Calculated properties

formula	space group	method	constant-volume heat capacity (Cv, 50 K) [J/(mol K)]	constant-volume heat capacity (Cv, 100 K) [J/(mol K)]	constant-volume heat capacity (Cv, 200 K) [J/(mol K)]	constant-volume heat capacity (Cv, 298 K) [J/(mol K)]	constant-volume heat capacity (Cv, 600 K) [J/(mol K)]	constant-volume heat capacity (Cv, 1000 K) [J/(mol K)]
SrVF6	P-1	r2SCAN+U	42.4	90.4	142.4	166.4	189.6	196.0
Ca2ZnSbAs	P2_1/m	r2SCAN+rVV10	47.0	88.0	113.0	119.0	123.5	124.0
Y3VO6	Cmc2_1	r2SCAN+U	25	80	160	199	235	244
tetragonal spinel ZnMn2O4	-	r2SCAN+U	14.7	49.0	103.6	133.0	161.7	170.1
KRh2As2	I4/mmm	DFT (r2SCAN)	37.0	79.5	109.5	117.5	123.0	124.0
Ag6ZnF12	R-3	DFT (r2SCAN)	139	279	399	435	464	469
ZnNiCoF6	P-31c	r2SCAN+U	27.0	85.5	162.0	191.7	215.1	221.4
Sr2ZnRhO6	P2_1/c	DFT (r2SCAN)	41	102	173	206	237	245